DFT results

We ran DFT (r2SCAN) on Ca on Y's site next to a vacancy of Y in cubic Y2O3 in Ia-3 (remark: the host may rearrange around Ca_Y–v_Y(+1); the host may rearrange around Ca_Y–v_Y(0)) and found that its transition level above valence band (+1/0) is 0.29 eV.
We ran r2SCAN with HSE06 band edges on the Ga self-interstitial (Ga$_\text{i}$) in ordered inverse spinel MgGa$_{2}$O$_{4}$ in P4$_{1}$22 and found that its transition level above valence band (+1/0) is 4.71 eV and its transition level below conduction band (+1/0) is 0.04 eV.
We ran hybrid DFT (HSE06) on a Br-for-Se substitution (Br$_\text{Se}$) in BiRhSe in P2$_{1}$3 (remark: further charges may be stable) and found that its transition level above valence band (+1/0) is 0.68 eV and its transition level below conduction band (+1/0) is 0.02 eV.
We ran DD-RSH-CAM on a Si-for-Ga substitution (Si$_\text{Ga}$) in luzonite-type In$_{0.25}$Ga$_{0.75}$N (remark: further charges may be stable) and found that its transition level above valence band (+1/0) is 2.38 eV and its transition level below conduction band (+1/0) is 0.02 eV.
We ran r2SCAN with HSE06 band edges on P on Si's site in Cu2ZnSiTeS3 in Cm and found that its transition level above valence band (+1/0) is 0.88 eV, its transition level below conduction band (+1/0) is 0.97 eV, its transition level above valence band (0/-1) is 1.09 eV and its transition level below conduction band (0/-1) is 0.76 eV.
We ran hybrid DFT (HSE06) on a La-for-Ba substitution (La$_\text{Ba}$) in BaCaMgAsP in Cmc2$_{1}$ (remark: further charges may be stable) and found that its transition level above valence band (+1/0) is 1.29 eV and its transition level below conduction band (+1/0) is 0.02 eV.
We ran hybrid DFT (HSE06) on Cl on C's site next to interstitial H in 4H-SiC in P63mc (remark: Cl_C–H_i(+4) may not be converged) and found that its transition level above valence band (+4/+2) is 0.10 eV and its transition level below conduction band (+4/+2) is 3.04 eV.
We ran hybrid DFT (HSE06) on a C-for-O substitution (C$_\text{O}$) in huanzalaite (MgWO$_{4}$) (4g site at (0.28, 0.39, 0.06)) (remark: further charges may be stable) and found that its transition level above valence band (+4/+2) is 2.27 eV, its transition level below conduction band (+4/+2) is 2.57 eV, its transition level above valence band (+2/0) is 3.14 eV, its transition level below conduction band (+2/0) is 1.71 eV, its transition level above valence band (0/-1) is 3.30 eV and its transition level below conduction band (0/-1) is 1.55 eV.
We ran r2SCAN with HSE06 band edges on a missing O atom (Va$_\text{O}$) in V$_{2}$O$_{3}$(SeO$_{4}$)$_{2}$ in C2/c (Wyckoff position 8f (0.15, 0.12, 0.91)) (remark: further charges may be stable) and found that its transition level above valence band (+2/0) is 2.00 eV and its transition level below conduction band (+2/0) is 1.74 eV.
We ran PBE0 on a Li-for-Ga substitution neighboring a Be-for-Ga substitution (Li$_\text{Ga}$–Be$_\text{Ga}$) in β-Ga$_{2}$O$_{3}$ in C2/m (remark: the host may rearrange around Be_Ga–Li_Ga(+2); the host may rearrange around Be_Ga–Li_Ga(+1)) and found that its transition level above valence band (+2/+1) is 0.85 eV.
We ran DD-RSH-CAM on N on Se's site in CuInGeSe4 in I-4 and found that its transition level above valence band (0/-1) is 1.50 eV and its transition level below conduction band (0/-1) is 0.70 eV.
We ran r2SCAN with HSE06 band edges on a Cl-for-O substitution (Cl$_\text{O}$) in Zn$_{4}$B$_{6}$O$_{13}$ in I$\bar{4}$3m (Wyckoff position 2a (0, 0, 0)) (remark: further charges may be stable) and found that its transition level above valence band (+1/-1) is 4.98 eV.
When a missing Cu atom (v$_\text{Cu}$) in ordered CuIn$_{0.5}$Ga$_{0.5}$O$_{2}$ in P$\bar{3}$m1 is calculated with r2SCAN with HSE06 band edges, the transition level above valence band (0/-1) is 0.11 eV and the transition level below conduction band (0/-1) is 1.76 eV.
We ran hybrid DFT (HSE06) on a missing K atom (v$_\text{K}$) in K$_{3}$Ag$_{3}$As$_{2}$ in R$\bar{3}$m (Wyckoff position 3a (0, 0, 0)) and found that its transition level above valence band (0/-1) is 0.08 eV and its transition level below conduction band (0/-1) is 1.56 eV.
We ran hybrid DFT (HSE06) on a Cd antisite on the Na site (Cd$_\text{Na}$) in Na$_{3}$Cd$_{2}$AsO$_{6}$ in C2/m (Wyckoff position 2a (0, 0, 0)) (remark: further charges may be stable) and found that its transition level above valence band (+1/0) is 2.94 eV and its transition level below conduction band (+1/0) is 0.03 eV.
When a missing Ca atom neighboring a La-for-Ca substitution (v$_\text{Ca}$–La$_\text{Ca}$) in alpha-CaF$_{2}$ is calculated with hybrid DFT (HSE06), the transition level above valence band (0/-1) is 1.48 eV and the transition level below conduction band (0/-1) is 7.97 eV.
When a missing N atom (v$_\text{N}$) in LaCuHf$_{2}$N$_{4}$ in Cmcm (crystallographic site 4c, frac. coords. [0, 0.44, 0.25]) is calculated with DD-RSH-CAM (remark: further charges may be stable), the transition level above valence band (+2/+1) is 0.25 eV, the transition level below conduction band (+2/+1) is 0.77 eV, the transition level above valence band (+1/0) is 1.02 eV and the transition level below conduction band (+1/0) is 0.00 eV.
We ran hybrid DFT (HSE06) on a S-for-Si substitution (S$_\text{Si}$) in glassy SiO (atomic ratio Si:O = 33.3:66.7) (⟨…⟩ over sites) (remark: this method failed its lab check; a learned potential made the glass; HSE06 spreads holes too much in silica) and found that its transition level above valence band (+2/0) is 2.56 eV and its transition level below conduction band (+2/0) is 4.94 eV.
When F on S's site in NbS3 in P21/c (site 4e at 0.13 0.07 0.92) is calculated with DD-RSH-CAM (remark: further charges may be stable), the transition level above valence band (0/-1) is 0.81 eV and the transition level below conduction band (0/-1) is 0.31 eV.
We ran r2SCAN with HSE06 band edges on F on S's site in stannite Cu2CdSnS4 in I-42m and found that its transition level above valence band (+1/-1) is 0.84 eV and its transition level below conduction band (+1/-1) is 0.22 eV.
When a missing S atom (v$_\text{S}$) in ordered GeSe$_{0.75}$S$_{0.25}$ in P$\bar{1}$ is calculated with r2SCAN+rVV10 with HSE06 band edges, the transition level above valence band (+2/0) is 0.36 eV, the transition level below conduction band (+2/0) is 1.09 eV, the transition level above valence band (0/-1) is 0.81 eV, the transition level below conduction band (0/-1) is 0.64 eV, the transition level above valence band (-1/-2) is 0.91 eV and the transition level below conduction band (-1/-2) is 0.54 eV.
When a V_O center in TbTaO4 in C2/c, #15 (site 8f at 0.24 0.47 0.21) is calculated with hybrid DFT (HSE06) (remark: 4f levels left out), the transition level above valence band (+2/+1) is 3.50 eV, the transition level below conduction band (+2/+1) is 2.20 eV, the transition level above valence band (+1/0) is 3.85 eV, the transition level below conduction band (+1/0) is 1.86 eV, the transition level above valence band (0/-1) is 5.18 eV and the transition level below conduction band (0/-1) is 0.53 eV.
When W on Nb's site in BiNbO4 in P-1 (site 2i at 0.28 0.66 0.68) is calculated with hybrid DFT (HSE06), the transition level above valence band (+1/0) is 3.12 eV and the transition level below conduction band (+1/0) is 0.72 eV.
We ran r2SCAN with HSE06 band edges on interstitial H in Na3SbO3 in I-43m and found that its transition level above valence band (+1/0) is 2.20 eV, its transition level below conduction band (+1/0) is 1.88 eV, its transition level above valence band (0/-1) is 2.30 eV and its transition level below conduction band (0/-1) is 1.79 eV.
We ran hybrid DFT (HSE06) on a Mn-for-Ga substitution (Mn$_\text{Ga}$) in chalcopyrite Ga$_{0.5}$Al$_{0.5}$N and found that its transition level above valence band (+2/+1) is 0.55 eV, its transition level below conduction band (+2/+1) is 3.68 eV, its transition level above valence band (+1/0) is 1.08 eV, its transition level below conduction band (+1/0) is 3.15 eV, its transition level above valence band (0/-1) is 1.96 eV and its transition level below conduction band (0/-1) is 2.27 eV.
When the H interstitial (H$_\text{i}$) in AlSiP in P3m1 is calculated with DD-RSH-CAM, the transition level above valence band (+1/-1) is 1.29 eV and the transition level below conduction band (+1/-1) is 0.44 eV.
When a missing Cs atom (v$_\text{Cs}$) in CsErCdTe$_{3}$ in Cmcm is calculated with hybrid DFT (HSE06) (remark: 4f levels left out), the transition level above valence band (0/-1) is 0.05 eV and the transition level below conduction band (0/-1) is 2.15 eV.
We ran r2SCAN with HSE06 band edges on the O self-interstitial (O$_\text{i}$) in SrY$_{2}$Si$_{3}$O$_{10}$ in P$\bar{1}$ (remark: further charges may be stable) and found that its transition level above valence band (+1/0) is 1.27 eV, its transition level below conduction band (+1/0) is 5.55 eV, its transition level above valence band (0/-1) is 2.79 eV, its transition level below conduction band (0/-1) is 4.03 eV, its transition level above valence band (-1/-2) is 2.84 eV and its transition level below conduction band (-1/-2) is 3.98 eV.
We ran hybrid DFT (HSE06) on a Mg-for-Cu substitution (Mg$_\text{Cu}$) in stannite Cu$_{2}$HgGeS$_{4}$ (remark: further charges may be stable) and found that its transition level above valence band (+1/0) is 1.08 eV and its transition level below conduction band (+1/0) is 0.00 eV.
When a F-for-S substitution (F$_\text{S}$) in InAsS$_{4}$ in I$\bar{4}$ is calculated with hybrid DFT (HSE06) (remark: further charges may be stable), the transition level above valence band (+1/-1) is 1.50 eV and the transition level below conduction band (+1/-1) is 1.43 eV.
We ran r2SCAN with HSE06 band edges on Mg on Sc's site in AgScSe2 in P-3m1 and found that its transition level above valence band (0/-1) is 0.01 eV and its transition level below conduction band (0/-1) is 1.51 eV.
When S vacancy in Cu2CdSiSeS3 in Cm (site 2a at 0.89 0 0.74) is calculated with DD-RSH-CAM, the transition level above valence band (+2/0) is 0.60 eV, the transition level below conduction band (+2/0) is 2.06 eV, the transition level above valence band (0/-1) is 2.56 eV and the transition level below conduction band (0/-1) is 0.11 eV.